Computed values

B1 hafnium nitride; r2SCAN with the coupling to phonons; Sommerfeld constant γ from r2SCAN 2.75 mJ/(mol K²); vs expt.: Sommerfeld coefficient = 2.72 mJ/(mol K²) (B1, low-temperature specific heat)
SrAlSi in P-6m2, #187; r2SCAN with the coupling to phonons; Sommerfeld constant γ from r2SCAN 4.77 mJ/(mol K²); vs expt.: SrAlSi (phase not stated): Sommerfeld coefficient = 5.4 mJ/(mol K²)